Calculated properties

When monoclinic Ca2NiSbO6 (P2_1/m, #11) is calculated with r²SCAN+U, the volume is 11.5 Å³/atom.
We ran r²SCAN with spin–orbit coupling on RbCr(C2O4)2·2H2O (C2/m) and found that its orbital moments (spins along b, Cr) is -0.027 μB.
When hexagonal NaPt3Ga2 (P6/mmm, #191) is calculated with DFT (r2SCAN), the density is 11.73 g/cm³, the energy above competing phases is 6 meV/atom, the cohesive energy is 4.61 eV/atom and the states at Fermi level is 0.34 per eV per atom.
When orthorhombic Ag3SiF8 (C222, #21) is calculated with DFT (r2SCAN), the states at the Fermi level is 0.40 per eV per atom.
When cubic CaMgLa2 (Fm-3m, #225) is calculated with DFT (PBEsol), the lowest optical phonon at the zone centre (negative if imaginary) is 99.36 cm⁻¹, the electron-phonon coupling constant λ is 0.402 and the electrons' mean free path at 300 K is 4.057 nm.
We ran HISS on TaPt2Al5 (I4/mmm) and found that its density of states within about 0.2 eV of the Fermi level is 0.270 states/eV per atom.
When weberite Ca2Sb2O7 is calculated with DFT (r2SCAN) (remark: without LO-TO splitting), the highest zone-center phonon is 841 cm-1.
When orthorhombic CdMg2Se2Te (Cmc2_1, #36) is calculated with PET-OMAD-S+D3(BJ) (machine-learned potential), the lowest optical phonon at the zone centre (negative if imaginary) is 31.49 cm⁻¹, the mean lattice thermal conductivity at 300 K is 2.431 W/(m K) and the mean lattice thermal conductivity at 300 K with a single isotope of each element is 2.469 W/(m K).
When monoclinic Ni14O15 (C2/m, #12) is calculated with DFT (r2SCAN), the magnetic moment is 0.00 μB/atom.
When ScAu on Si(111) is calculated with DFT (r2SCAN), the interface energy is 0.28 J/m².
We ran rev-vdW-DF2 on Cd_In (site 1 of 2) in trigonal In2Ga2SeTe3 (P3m1, #156) (sublattice concentration 1/8) and found that its substitution energy is 0.49 eV.
When 1L BiOI on a Ti2CCl2 electrode is calculated with r²SCAN+rVV10, the unrelaxed work of separation is 0.228 J/m², the spacing is 3.468 Å, the work function of the contact is 4.630 eV and the change of vacuum level on adding the sheet is 0.090 eV.